Computed values

According to spin-polarised G0W0 from HSE06, MgV2O4 (I41/a) has an energy of the lowest unoccupied d state relative to the CBM (G0W0 on HSE06) of 0.00 eV.